Computed values

Task: estimate the DFT (PBEsol) result for In3AlP3As [P1].
Answer: conventional cell volume 394.5 Å³, number of formula units Z 2 and volume per atom 24.66 Å³

Task: estimate the r2SCAN+rVV10 result for RhCo2Fe3 [P-3m1, trigonal].
Answer: conventional cell volume (Z = 1) 72.30 Å³

Q: What does MACE-MPA-0 (machine-learned potential) give for Sn2C [I41/amd]?
A: The conventional cell volume (12 atoms) is 228.1 Å³.

Task: estimate the DFT (PBEsol) result for Tl2BeGeTe4 [I-42m, tetragonal].
Answer: conventional cell volume (Z = 2) 453.7 Å³ and volume per atom 28.35 Å³

Task: estimate the PBEsol+SOC result for ZnAuHfMg [F-43m, cubic].
Answer: conventional cell volume (Z = 4) 278.2 Å³

Q: What does DFT (PBEsol) give for TiCr2RuC2 [P63/mmc]?
A: The conventional cell volume is 122.9 Å³ and the number of formula units Z is 2.

Q: What does SevenNet-l3i5 (machine-learned potential) give for Heusler InAu2Y?
A: The conventional cell volume is 344.7 Å³ and the number of formula units Z is 4.

Task: estimate the r2SCAN+rVV10 result for BeSiTe2 [R3m, rhombohedral].
Answer: conventional cell volume (hexagonal axes, 12 atoms) 310.9 Å³